{"compound": "tetragonal MnF₂(101)/hexagonal perovskite Ba₅Ta₄O₁₅(0001) junction", "method": "r2SCAN+rVV10 with HSE06 band edges", "hole barrier from MnF₂ into Ba₅Ta₄O₁₅ [eV]": 0.11, "electron barrier from Ba₅Ta₄O₁₅ into MnF₂ [eV]": 0.58}
{"compound": "CoSrBaN₂", "space_group": "C2/m, no. 12", "method": "r2SCAN meta-GGA", "crystal density [g/cm³]": 5.25, "energy relative to competing phases [meV atom⁻¹]": 48, "atomisation energy per atom [eV per atom]": 4.22}
{"compound": "Sm3Mg2Al", "space_group": "P-3m1", "system": "(01-14) surface", "method": "r2SCAN meta-GGA", "work function Φ [eV]": 3.1}
{"compound": "bilayer with WTe₂ on top of WSSe", "method": "HSE06 with r2SCAN's spin-orbit shift", "theoretical bandgap of WSSe [eV]": 1.90, "theoretical bandgap of WTe₂ [eV]": 1.14}
{"compound": "GaIr₂Sc₄", "space_group": "R3̄m, no. 166", "method": "r2SCAN meta-GGA", "shortest Sc–Ir bond length [Å]": 2.70, "shortest Sc–Ga bond length [Å]": 2.86}
{"compound": "Ge₀.₃₈Sb₀.₂₃Se₀.₃₉ glass", "method": "r2SCAN+rVV10", "remark": "a learned potential made the glass; its conductivities tend to be high", "Cahill-Pohl lower limit to the thermal conductivity at room temperature [W/m-K]": 0.34, "Cahill–Pohl κ_min(T → ∞) [W/m-K]": 0.35, "longitudinal sound velocity [km s⁻¹]": 2.77, "vT [km s⁻¹]": 1.53}
{"compound": "Au₅Mo", "space_group": "P2/m, no. 10", "method": "DFT (PBEsol)", "volume per atom [Å^3/atom]": 17}
{"compound": "Sr₂EuAs₂O₈", "space_group": "R3̄m, no. 166", "method": "r2SCAN meta-GGA", "shortest As–O bond length [Å]": 1.68, "shortest Sr–O bond length [Å]": 2.39, "shortest Eu–O bond length [Å]": 2.60}
{"compound": "BSe", "space_group": "R3̄m, no. 166", "system": "+1.6% (0001) biaxial strain, out-of-plane dimension fixed", "method": "PET-MAD-S 1.6+D3(BJ) (machine-learned potential)", "minimum optical phonon frequency ω_min at the Γ point (imaginary modes negative) [cm-1]": 129.2}
{"compound": "Cr₄MnCuSe₈", "space_group": "F4̄3m, no. 216", "system": "(111) facet, top layer half a layer of Cr, then Mn", "method": "r2SCAN meta-GGA", "work function Φ [eV]": 5.1}
{"compound": "Sc3InSe6", "space_group": "P-6m2", "method": "r2SCAN+rVV10", "net magnetization [Bohr magnetons per atom]": 0.0}
{"compound": "ZnPd₂Sc₃", "space_group": "P4/mmm, no. 123", "method": "PET-OMat-S (machine-learned potential)", "volume per atom [Å^3/atom]": 18}
{"compound": "Mg3In2Sn3", "space_group": "Immm", "method": "r2SCAN meta-GGA", "formation energy per atom [eV per atom]": 0.0}
{"compound": "NbGa₃Sr₃Si₂O₁₄", "space_group": "P321, no. 150", "method": "r2SCAN meta-GGA", "remark": "signs depend on the cell's orientation", "ionic contribution to the electro-optic coefficient r11 [pm/V]": -0.04, "ionic contribution to the electro-optic coefficient r41 [pm/V]": 0.17}
{"compound": "Zn₄Ru", "space_group": "I4/m, no. 87", "method": "r2SCAN meta-GGA", "mean Bader basin volume V_Bader of Ru [Å3]": 17.8, "mean Bader basin volume V_Bader of Zn [Å3]": 12.6}
{"compound": "monoclinic Ni₃Sn₄(201̄)/cubic Fe(110) stack, coincidence cell 2", "method": "r2SCAN+rVV10", "work of separation W_sep [J/m2]": 3.64, "shortest distance across the interface [Å]": 2.40, "contact potential difference (CPD) [eV]": -0.631}
{"compound": "LaKGeS₄", "space_group": "P2₁, no. 4", "method": "r2SCAN and r2SCAN+rVV10", "remark": "signs depend on the cell's orientation", "electronic part of the linear electro-optic coefficient r22 [pm/V]": -1.02, "electronic part of the linear electro-optic coefficient r12 [pm/V]": 0.39, "electronic part of the linear electro-optic coefficient r32 [pm/V]": 0.42, "electronic part of the linear electro-optic coefficient r61 [pm/V]": 0.40, "electronic part of the linear electro-optic coefficient r52 [pm/V]": 0.02, "electronic part of the linear electro-optic coefficient r43 [pm/V]": 0.33}
{"compound": "CoYGe", "space_group": "P4/nmm, no. 129", "method": "r2SCAN meta-GGA", "shear modulus μ [GPa]": 56.5, "Young's modulus [GPa]": 140, "Poisson's coefficient ν": 0.24, "crystal density [g/cm³]": 6.56, "incompressibility K [GPa]": 89.3, "elastic anisotropy index Aᵁ": 0.25}
{"compound": "Ga₂InF₉", "space_group": "P321, no. 150", "method": "r2SCAN meta-GGA", "remark": "signs depend on the cell's orientation", "electronic part of the linear electro-optic coefficient r41 [pm/V]": 0.00, "electronic part of the linear electro-optic coefficient r11 [pm/V]": -0.14}
{"compound": "ScY₃Na₄S₈", "space_group": "R3̄m, no. 166", "method": "HSE06 hybrid DFT", "theoretical band-gap energy [eV]": 3.0}
{"compound": "C₆H₃ClF₅N", "space_group": "P1̄, no. 2", "method": "r2SCAN+rVV10", "mn* at 21° to the bc-plane normal [m₀]": 0.63, "conduction-band effective mass at 9° from [11̄1] [m₀]": 0.80, "conduction-band effective mass at 21° from [11̄1̄] [m₀]": 0.88}
{"compound": "Sn₂Al₂Ca₂O₉", "space_group": "Pbcn, no. 60", "system": "N atom occupying an O lattice site, Wyckoff 4c, x = 0, y = 0.47, z = 0.25", "method": "DD-RSH-CAM", "charge-state transition level (+/0) referenced to the VBM [eV]": 2.87, "charge-state transition level (+/0) under the CBM [eV]": 3.79, "charge-state transition level (0/-) referenced to the VBM [eV]": 4.43, "charge-state transition level (0/-) under the CBM [eV]": 2.23}
{"compound": "Cu₂Pt₅Fe", "space_group": "I4/mmm, no. 139", "method": "r2SCAN meta-GGA", "normalized volume derivative of the magnetic moment, (V/M)(dM/dV)": 0.21, "incompressibility K [GPa]": 230}
{"compound": "Ba2TeS", "space_group": "R3m", "method": "r2SCAN+rVV10", "m*_DOS (electrons) [m₀]": 1.3, "effective conduction band density of states (300 K) [cm^-3]": 3.6e+19, "E_CB2 − E_CB1 [eV]": 1.67, "valence-band hole effective mass [m₀]": 1.8, "hole DOS mass mdh [m₀]": 3.3, "effective valence band density of states (300 K) [cm^-3]": 1.5e+20}